Calculated properties

Compound & Space group & System & Functional & Remark & Result \\
\hline
Ca3O6Ru & R-3 & - & r2SCAN & - & bulk modulus 115 GPa \\
CuMg3O4 & Pm-3m & - & r2SCAN & - & magnetic moment 0.00 μB/atom \\
GeP2Sr5 & P21/c & - & r2SCAN & - & magnetic moment 0.00 μB/atom \\
Cs4H4O16S3Se & P1 & - & r2SCAN & - & energy above hull 1 meV/atom; cohesive energy 4.02 eV/atom; density 3.41 g/cm³ \\
In2Ga3As2Sb3 & R3m & on the lattice of In2Ga3P2Sb3 & HSE06 & - & theoretical band gap 0.00 eV \\
F5Li5MnO & P-6m2 & - & r²SCAN+U & - & electron mass (in the ab plane) 0.59 m_e; electron mass (along c) 10 m_e \\
CuPd14Sn & Amm2 & - & r2SCAN & - & volume 15.0 Å³/atom \\
LaNiO2(O2) & P21/c & - & r2SCAN & - & magnetic moment 0.00 μB/atom \\
As4GeSr4 & P-43n & - & r²SCAN+rVV10 & - & bulk modulus 48 GPa \\
(121) PTi3 surface & P42/n & - & r2SCAN & - & surface energy 2.21 J/m2 \\
Au2BaZn & R-3m & - & r2SCAN & - & interband ε2 (3 eV) 4.1; interband ε2 (5 eV) 4.6 \\
BaFPZn & P4/nmm & - & r²SCAN with spin–orbit coupling & The undoped crystal's own electrons and holes change the coefficient by 10 μV/K or more up to 10¹⁸ per cm³ at 600 K and up to 10¹⁹ at 900 K, and the second set's often at heavier doping and lower temperature too. Those values hang on the gap, and on giving electrons and holes the same relaxation time. r2SCAN usually makes a gap too narrow. HSE06 gives these bands a gap of 1.19 eV & undoped conductivity over relaxation time (600 K) 0.010 ×10¹⁸ per Ω m s; undoped conductivity over relaxation time (900 K) 0.17 ×10¹⁸ per Ω m s \\
AlAs4CuGe2 & I-4 & - & r2SCAN & - & shear modulus 45 GPa; Young's modulus 112 GPa \\
Al4BaMg8 & I4/mmm & - & r2SCAN & - & interband ε2 (3 eV) 7.8; interband ε2 (5 eV) 1.9 \\
B2 RuV & - & at 8 GPa & HSE06 & - & density of states within about 0.2 eV of the Fermi level 1.147 states/eV per atom; mean Fermi velocity 4.100 10⁵ m/s \\
Ca2PbCoCl8 & P2/m & - & r²SCAN+U+rVV10 & - & nearest neighbours (Co–Cl) 2.45 Å; nearest neighbours (Ca–Cl) 2.73 Å; nearest neighbours (Pb–Cl) 2.83 Å \\
FH2MgRb & P4/mmm & +1.5% [110] uniaxial strain & PBEsol & - & lowest optical phonon at the zone centre (negative if imaginary) 148.6 cm⁻¹; mean electronic relative permittivity 3.118; long-wavelength refractive index (mean over directions) 1.766 \\
AgBaGaGe2 & I-4m2 & - & r2SCAN & - & mean interband ε2 from 800 to 2500 nm 32 \\
Cd2PSb3Sn2 & C2 & - & r2SCAN & - & magnetic moment 0.00 μB/atom \\
Ag4CaIn2Mg & R-3m & - & r2SCAN & - & colour CIELAB (L*) 88; colour CIELAB (a*) -2; colour CIELAB (b*) 7; colour CIELAB (C*) 7 \\
GeLa4O18SiTi4 & Cm & - & optB88-vdW & doubtful: it includes the strain energy of another functional's geometry & energy of mixing from La2Ti2SiO9 and La2Ti2GeO9 in the C2/m structure -0.666 meV/atom \\
GeLa3Si & Pmmn & - & r2SCAN & - & mean Bader charge (La) 1.05 e; mean Bader charge (Ge) -1.58 e; mean Bader charge (Si) -1.56 e \\
Ba5Sn & P4/mmm & on the lattice of Ba5Ga & r2SCAN & doubtful & density of states within about 0.2 eV of the Fermi level 1.429 states/eV per atom \\
Na5CuO2Te & P4/mmm & - & r2SCAN & - & distance to the next valence band 0.00 eV \\
(10-11) Nb4S8V surface & P63/mmc & terminated by a half layer of S, with 2 S and 4 Nb beneath & r2SCAN & - & work function 4.66 eV \\
AuFrH3 & I4/mmm & - & r2SCAN & - & shear modulus 7.1 GPa; Young's modulus 18.1 GPa; Poisson ratio 0.28; density 7.07 g/cm³; hydrostatic bulk modulus 13.7 GPa; universal anisotropy index 0.10 \\
AgCu2Ga2 & P4/mbm & Pt at the Cu position (PtCu), site fraction 1/12 & HISS & - & density of states within about 0.4 eV of the Fermi level 0.165 states/eV per atom \\
BaPPd & P63/mmc & - & EV93 & - & theoretical band gap 0.00 eV \\
Ge2IrRhSr & I-4m2 & - & r2SCAN & - & volume 19.1 Å³/atom \\
AsGeLa2Ni2 & P-6m2 & - & r2SCAN & - & plasma energy (a) 3.5 eV; plasma energy (c) 0.75 eV \\
cubic BaO(100)/orthorhombic Bi2SiO5(100) heterostructure & - & - & r²SCAN+rVV10 with HSE06 band edges & - & valence offset (film less substrate) 0.829 eV; conduction offset (film less substrate) 0.318 eV \\
Ag2Te17 & C2 & temperature: 300 & r²SCAN+rVV10 & - & lattice thermal conductivity along c at 300 K by the Boltzmann equation in r2SCAN 0.69 W/(m K) \\